Calculated properties

* Fe₃Co₄Ge (space group #123): r²SCAN Ge NQCC (absolute value) 3.65 MHz, position of the highest-frequency peak in the germanium NQR spectrum 0.608 MHz
* Rb₂BiOF₅ (space group #107): SevenNet-0 (machine-learned potential) ΔH_f -2.13 eV/atom
* Pb5HgS3Te3 (space group P3m1): r2SCAN+rVV10 hole conductivity effective mass (directional harmonic mean) 0.585 m_0, median optical transition energy 2.418 eV
* (11-20) ordered Ga₀.₆Al₀.₄P₀.₆Sb₀.₄ surface (space group #160), 4.0 Å slab: PBEsol E_vac − E_VBM 5.40 eV
* Ba₄InSn₃ (space group #25): r²SCAN ħω_p (intraband, unscreened) 1.75 eV, smallest eigenvalue of the unscreened plasma frequency tensor 0.31 eV, lowest-energy plasmon 9.95 eV, solar absorptance α_s (opaque) 59 %, T_lum (film thickness 10 nm) 31 %, spectral width of the hyperbolic regime 0.01 eV
* SrPt3Rh4O12 (space group Im-3): r²SCAN mean Bader atomic volume of strontium 14.5 Å³, mean Bader atomic volume of platinum 14.6 Å³, mean Bader atomic volume of rhodium 11.2 Å³, mean Bader atomic volume of oxygen 9.7 Å³
* NiInGaO₄ (space group #74): r2SCAN+U energy offset ΔE to the next same-spin valence band 0.20 eV
* Nb2MoAl (space group Fm-3m): SOGGA11 lowest optical phonon frequency at Γ (imaginary shown as negative) 90.64 1/cm
* ordered TiRhSb₀.₅As₀.₅ (space group #6), N_As, 1a site at x = 0.25, y = 0, z = 0.24, growth conditions giving the lowest defect formation energy: r2SCAN with HSE06 band edges energy of defect formation with the Fermi level at the gap centre 5.39 eV
* (001) HoCo₂Ge₂ surface (space group #139), outermost layer half a layer of Ho, subsurface Ge: r²SCAN (remark: 4f moments left out) magnetization integrated within the sphere around each topmost Co atom 0.98 Bohr magnetons
* In2BiSbS2 (space group Cm), -3% uniaxial strain along [010]: HSE06+D3(BJ) calculated bandgap 1.21 eV
* Sr₂SnS₄ (space group #40), F_S, site multiplicity 4, Wyckoff letter b, coordinates 0.25, 0.07, 0.81: r2SCAN+rVV10 with HSE06 band edges ZPL for capture of a valence-band hole (initial charge state -1) 1.99 eV, d_FC (hole capture, initial charge state -1) 0.83 eV, average phonon energy for hole capture in charge state -1 25 meV, lower bound to the Huang-Rhys S factor for hole capture at a centre in charge state -1 33.1, classical nonradiative hole-trapping barrier (defect charge -1 before capture) 0.40 eV, free-to-bound emission peak (radiative hole capture, initial q = -1) 1.15 eV
* diamond-cubic Ge (space group Fd-3m), C on Ge's site next to a vacancy of Ge: r²SCAN E(0/-) - E_VBM 0.09 eV, E(-/2-) - E_VBM 0.25 eV, E(2-/3-) - E_VBM 0.47 eV
* amorphous Si₂₅.₄Mg₁₆.₂O₄₀.₈N₁₇.₅: r2SCAN with HSE06's shift (remark: a learned potential made the glass) calculated optical gap E_opt from Tauc extrapolation 5.17 eV, n(633 nm) 1.713
* Cd2SnGeP4 (space group I-4), Sb on Sn's site: r2SCAN with HSE06 band edges number of unpaired electrons (q = +1) 0.00, number of unpaired electrons (q = 0) 1
* Mg₃Hf₃Ir₃In₂Ga (space group #44): LDA (remark: doubtful) conduction-band effective mass 1.05 m_0
* C₁₆H₂₄O₆ (space group #2): r2SCAN+rVV10 mean Bader atomic volume of carbon 8.0 Å³, mean Bader atomic volume of hydrogen 6.1 Å³, mean Bader atomic volume of oxygen 15.7 Å³
* D019 Ti₃Ga: r²SCAN magnetization M 0.00 μ_B/atom
* TaIrPtAl (space group #160): HSE06 (remark: doubtful: it relaxed to a cell whose proportions differ from the given one's by over 8%) ΔH_f -0.77 eV/atom
* Ba₂YCu₂F₁₁ (space group #145): HSE06 calculated bandgap 4.91 eV
* CaAg₂SiSe₄ (space group #23): r2SCAN+rVV10 B/G 3.57, longitudinal wave velocity 3.41 km/s, transverse acoustic velocity 1.54 km/s, average sound speed v_avg 1.74 km/s, Θ_D 180 K, minimum phonon thermal conductivity 0.44 W m⁻¹ K⁻¹
* Ni(BF₄)₂ (space group #15): r2SCAN+U+rVV10 mean Bader atomic volume of nickel 9.3 Å³, mean Bader atomic volume of boron 1.0 Å³, mean Bader atomic volume of fluorine 14.1 Å³
* Ba₂CaTeO₆ (space group #225), Sb_Te: r2SCAN with HSE06 band edges number of unpaired electrons (q = +1) 0.00, number of unpaired electrons (q = 0) 1, number of unpaired electrons (q = -1) 0.00
* α-KrF2 (space group I4/mmm): HSE06 calculated bandgap 4.93 eV